Calculated properties

Formula & Space group & Case & Method & Phonon frequency at 50% of cumulative κ_lat (grain size 100 nm) [cm⁻¹] & Phonon frequency at 90% of cumulative κ_lat (grain size 100 nm) [cm⁻¹] \\
\hline
TaMnRuSn & F-43m & at 300 K & r2SCAN & 111 & 209 \\
BaSb2O4 & C2/m & at 300 K & r2SCAN+rVV10 & 61 & 344 \\